| Crystal | Space group | System | Functional | DFT-r2SCAN adsorption energy of atomic oxygen [eV] | E_ads of OOH (r2SCAN) [eV] | Difference in adsorption energy (O minus OOH) at the r2SCAN level [eV] |
|---|---|---|---|---|---|---|
| InTaSe2 | P-6m2 | (0001) slab | r2SCAN meta-GGA | 0.342 | 3.48 | -3.14 |